Q: What does r2SCAN give for lanthanum copper oxysulfide(1 0 1) surface in P4/nmm, tetragonal (outermost layer La, subsurface CuO)?
A: The surface energy σ is 0.83 J/m2.

Task: estimate the r2SCAN result for YAuSn(101̄0) surface in P6₃mc, hexagonal (outermost layer AuSn, subsurface 2 Y).
Answer: surface energy σ 1.39 J/m2

Q: What does r2SCAN give for Pt₇Cu(3 3 1) surface in Fm3̄m, cubic?
A: The surface energy σ is 1.99 J/m2.

Task: estimate the r2SCAN result for TiTcSi(112̄1) surface in P6̄2m, hexagonal.
Answer: surface energy σ 2.59 J/m2

Q: What does MACE-MPA-0 (machine-learned potential) give for potassium uranate(0 0 1) surface in I4/mmm, tetragonal (film 6.6 angstroms in thickness)?
A: The surface energy σ is 0.15 J/m2.

Q: What does r²SCAN+rVV10 give for W₂Re₃O₂N₈H₅(1 0 0) surface in Cm, monoclinic (remark: may be polar)?
A: The surface energy σ is 5.47 J/m2.

Q: What does r2SCAN give for CaAgPO₄(0 1 0) surface in Cmcm, orthorhombic?
A: The surface energy σ is 0.77 J/m2.

Task: estimate the r²SCAN+rVV10 result for Mg₃Cd₃Te₂Se₄(1 1 6) surface in P4̄m2, tetragonal.
Answer: surface energy σ 0.48 J/m2

Task: estimate the r2SCAN result for the (0001) surface of Rb₂W₃O₉(SeO₃) in P6₃, hexagonal.
Answer: surface energy σ 0.26 J/m2

Q: What does r²SCAN+U give for Ni₂Cr₂Ge₂O₉(011̄3) surface in P3̄c1, trigonal?
A: The surface energy σ is 1.48 J/m2.

Q: What does r²SCAN+rVV10 give for the (100) surface of MgCdSe2 in P-4m2?
A: The surface energy σ is 0.56 J/m2.

Task: estimate the r2SCAN result for Ca₂Al₃Sn(022̄1) surface in R3̄m, rhombohedral.
Answer: surface energy σ 0.86 J/m2

Q: What does r²SCAN+rVV10 give for the (001) surface of Cs5RbIn2Bi2As2 in C2?
A: The surface energy σ is 0.17 J/m2.

Task: estimate the r2SCAN result for ZrZnGe₂(1 1 0) surface in P4/nmm, tetragonal.
Answer: surface energy σ 1.24 J/m2

Q: What does r2SCAN give for Fe₂Co₃Ga(101̄2) surface in P3̄m1, trigonal?
A: The surface energy σ is 2.39 J/m2.

Q: What does r²SCAN+rVV10 give for Cs₂GeSe₃(2 0 1̄) surface in C2/m, monoclinic (outermost layer Cs, subsurface Se)?
A: The surface energy σ is 0.24 J/m2.